First-principles data

With r2SCAN+D4, we obtain for PtGa2V2Te7 in P3m1 a volume of the conventional unit cell (Z = 1) of 333.2 Å³. With GGA-PBEsol, we obtain for orthorhombic NiCr₂ in Fmmm a volume of the conventional unit cell (Z = 4) of 130.1 Å³. Calculations on HfTi2MoSi8 in Pm with r²SCAN yield a unit cell volume (Z = 1) of 175.8 Å³. Calculations on tetragonal Al₂MgSe₄ in I4̄ with GGA-PBE yield a volume of the unit cell of 366.2 Å³ and a number of formula units Z of 2. With PET-OMat-S (machine-learned potential), we obtain for monoclinic AgCo₄Cu₃ in Cm a unit cell volume of 194.1 Å³ and a number of formula units Z of 2. With r2SCAN+rVV10, we obtain for Ag5S3 in P-1 a unit cell volume (Z = 2) of 313.4 Å³ and a volume per atom of 19.59 Å³. With r²SCAN, we obtain for Ge2MoS7 in P2 a conventional cell volume of 1449 Å³ and a number of formula units Z of 6. Calculations on Cd4Se3S in Cm with GGA-PBE yield a volume of the unit cell of 465.5 Å³ and a number of formula units Z of 2. Calculations on trigonal In₄SeS₃ in P3m1 with LDA yield a conventional cell volume of 205.6 Å³, a number of formula units Z of 1 and a volume per atom of 25.70 Å³. Calculations on rhombohedral ordered ZnS₀.₅Se₀.₅ in R3m with LDA yield a unit cell volume (hexagonal axes) of 246.5 Å³ and a number of atoms in the cell of 12. With HSE, we obtain for cubic AlLaBaGeO₆ in F4̄3m a cell volume of 454.4 Å³ and a number of atoms in the cell of 40. Calculations on orthorhombic GaAlZn₂Y in Pmm2 with GGA-PBEsol yield a unit cell volume (Z = 2) of 177.0 Å³.